1. Sc6Ga2O in Fm-3m: r²SCAN unit cell volume 670.7 Å³, number of atoms in the cell 36
2. SrMoF6 in P312: HSE unit cell volume (Z = 1) 138.0 Å³, volume per atom 17.25 Å³
3. MgHfZnCd in I4/mmm: PET-OMAD-S (machine-learned potential) unit cell volume 599.8 Å³, number of formula units Z 8
4. CuCr2PuO8 in Cmmm: r2SCAN+U unit cell volume 261.1 Å³, number of formula units Z 2
5. Y2Rh3Zn in R-3m: GGA-PBEsol unit cell volume (hexagonal axes, Z = 3) 309.4 Å³
6. RbO3 in I4/mcm: r²SCAN unit cell volume (32 atoms) 601.0 Å³
7. In2BAlN4 in I-4: r²SCAN unit cell volume (Z = 2) 178.4 Å³
8. CuReO4 in I-4: HSE unit cell volume (Z = 2) 312.9 Å³
9. LaMg6Ag6 in Immm: r²SCAN unit cell volume (Z = 2) 531.4 Å³
10. B2 CoAl in Pm-3m: GGA-PBE unit cell volume (Z = 1) 23.15 Å³
11. AlSb: revTPSS unit cell volume 236.1 Å³, number of formula units Z 4
12. ZnAlON in R32: r²SCAN unit cell volume (hexagonal axes) 480.6 Å³, number of atoms in the cell 36
13. Rh3Pt3Au2Zn4 in I4/mmm: HSE unit cell volume (24 atoms) 348.9 Å³
14. ZrPtSi in F-43m: r²SCAN unit cell volume 227.8 Å³, number of formula units Z 4
15. TiWC2 in R-3m: AM05 unit cell volume (hexagonal axes, Z = 3) 119.7 Å³
16. YNiSi2 in Cmcm: r²SCAN unit cell volume (Z = 4) 258.2 Å³